First-principles data

With DFT (LDA), we obtain for CdGe2I6 in C2/m a unit cell volume (Z = 2) of 599.5 Å³.

Calculations on Si5Ge6C in P3m1, #156 with DFT-r2SCAN yield a unit cell volume (Z = 1) of 238.5 Å³ and a volume per atom of 19.87 Å³.

Calculations on In2Ga2AsSb3 in Cm with DFT-PBEsol yield a cell volume of 478.2 Å³, a number of atoms in the cell of 16 and a volume per atom of 29.89 Å³.

Calculations on HgMg2S3 in P63mc, #186 with PBE+D3 yield a unit cell volume (Z = 2) of 283.3 Å³ and a volume per atom of 23.61 Å³.

With DFT-PBEsol, we obtain for Rh3PtAl4 in Pmmm, #47 a cell volume of 107.5 Å³ and a number of atoms in the cell of 8.

With MACE-MPA-0 (machine-learned potential), we obtain for Fe3Zn in Fm-3m, #225 a volume of the unit cell (Z = 4) of 196.1 Å³.

With PET-OMat-S (machine-learned potential), we obtain for CdPb4Te5 in I4/mmm, #139 a cell volume of 684.7 Å³, a number of formula units Z of 2 and a volume per atom of 34.23 Å³.

With MACE-MPA-0 (machine-learned potential), we obtain for WPt3 in Pm-3m a conventional cell volume (Z = 1) of 63.59 Å³.

Calculations on lanthanum zirconate in Cmc21, #36 with DFT-r2SCAN yield a unit cell volume (Z = 4) of 651.6 Å³.

Calculations on LaTiNbO6 in P212121, #19 with DFT-r2SCAN yield a unit cell volume of 454.3 Å³ and a number of atoms in the cell of 36.

With DFT-PBEsol, we obtain for hexagonal close-packed germanium a cell volume V of 36.72 Å³, a number of atoms in the cell of 2 and a volume per atom of 18.36 Å³.

Calculations on Cu3AsSe4 in Amm2, #38 with PET-MAD-S 1.6 (machine-learned potential) yield a unit cell volume of 347.2 Å³ and a number of atoms in the cell of 16.

Calculations on BaCa2Al in P4/mmm, #123 with DFT-r2SCAN yield a volume of the unit cell (Z = 1) of 153.6 Å³ and a volume per atom of 38.40 Å³.

Calculations on HfVCN in R3m with DFT (LDA) yield a volume of the unit cell (hexagonal axes, Z = 3) of 120.0 Å³.

Calculations on LiCrS2 in P-3m1, #164 with WC (remark: not the ground state) yield a unit cell volume (4 atoms) of 61.57 Å³.

Calculations on V3MoP4 in P-6m2, #187 with DFT-r2SCAN yield a volume of the unit cell (8 atoms) of 108.4 Å³ and a volume per atom of 13.55 Å³.